NaBS2O8 (P2/c); r2SCAN; effective mass of electrons at an angle of 6° to the normal of the ab plane: 0.58 m_0; electron m* (∥ b): 0.60 m_0; effective electron mass at 6° to the a direction: 0.62 m_0
Heusler Co2FeGa(111)/hexagonal NiSb(0001) interface; r2SCAN+rVV10; shortest nearest-neighbour distance across the interface: 2.41 Å; work function of the film minus that of the substrate: -0.43 eV
MnCo2InN (P4/mmm), -0.8% uniaxial strain along [001]; MACE-MPA-0 (machine-learned potential); atomic volume: 11.7 A^3/atom
Nb3Mo (Immm); PBEsol; atomic volume: 16.9 A^3/atom
SrSnF6 (P42/m); r2SCAN; m*_DOS,e: 0.68 m_0; density of states effective mass of holes mdh: 10.74 m_0; minimum interband spacing to the next-higher band over near-edge electron states: 0.86 eV; electron effective mass in the lightest direction: 0.67 m_0; electron effective mass in the heaviest direction: 0.75 m_0; absolute CBM offset between spin channels: 0.00 eV
NbP (I41md), holes; r2SCAN + spin-orbit coupling (remark: The undoped crystal's own electrons and holes change the coefficient by 10 μV/K or more up to 10²⁰ per cm³ at 300 K, up to 10²⁰ at 600 K and up to 10²¹ at 900 K, and the second set's often at heavier doping and lower temperature too. Those values, of which some even have their sign reversed, hang on the overlap, and on giving electrons and holes the same relaxation time. r2SCAN can close a real gap. HSE06 gives these bands no gap); maximum power factor divided by relaxation time at 300 K: 16 ×10¹⁰ W/(m K² s); maximum power factor divided by relaxation time at 600 K: 35 ×10¹⁰ W/(m K² s); maximum power factor divided by relaxation time at 900 K: 39 ×10¹⁰ W/(m K² s)
Li2YbTa2O7 (I4/mmm); HSE06; calculated minimum direct energy gap: 0.70 eV
Cs3Hg2Br5Cl2 (I4/mmm); r2SCAN+rVV10; ΔE_hull: 28 meV atom⁻¹; cohesive energy (E_coh): 2.56 eV atom⁻¹; crystallographic density Dx: 4.92 g/cm^3; formation energy per atom including spin-orbit coupling: -1.399 eV atom⁻¹